Computed values

formula & space group & measured & theory & formation energy [eV per atom] \\
\hline
CaPbCr₂O₆ & Imm2 & - & r2SCAN & -2.21 \\
Lu₃Y₂In₃ & Cmcm & - & r2SCAN & -0.49 \\
Nb6AsP5 & C2 & - & SevenNet-0+D3(BJ) (machine-learned potential) & -0.96 \\
LiCl & P63/mmc & LiCl (phase not stated): formation enthalpy = -97.6 kcal/mol (from solid metal and gaseous halogen) & r2SCAN & -2.05 \\
Cs₂GeI₃Cl & Cmc2₁ & - & r²SCAN+rVV10 & -1.33 \\
ScTi₂BeC₄ & Immm & - & r2SCAN & -0.53 \\
Cs4MgIBr5 & Cc & - & r2SCAN & -1.91 \\
MgHfF₆ & R3̄ & - & r²SCAN+rVV10 & -4.01 \\
cubic Zr₂C & Fd3̄m & - & r2SCAN & -0.74 \\
CsPd2H4 & P4/mmm & - & r2SCAN & -0.08 \\
Ta₆NbAl & I2₁2₁2₁ & - & r2SCAN & -0.13 \\
LaCoBe₂ & Cmmm & - & r²SCAN+rVV10 & 0.19 \\
BaHf2S4 & P2/m & - & r²SCAN+rVV10 & -1.94 \\
LiAgCuO₂ & C2/m & - & r2SCAN & -1.00 \\
CsCrP₂S₇ & C2 & - & r2SCAN & -0.75 \\
TiVGaC & P6̄m2 & - & r2SCAN & -0.71 \\
ThPtSn & P6₃mc & - & r2SCAN & -1.08 \\
RbBe₂F₅ & R3 & - & r²SCAN+rVV10 & -3.44 \\
CsNaO₂ & P6₃/mmc & - & r2SCAN & -1.11 \\
SrAuGa₂Si & I4mm & - & r2SCAN & -0.54 \\
Au2BrF & Cmm2 & - & optB86b-vdW & -0.29 \\
BaRhIn₂ & Cmcm & - & r2SCAN & -0.59 \\
Li₂Si₆O₁₃ & Cc & - & r²SCAN+rVV10 & -2.94 \\
LiCaMg & Imma & - & PBEsol & -0.08 \\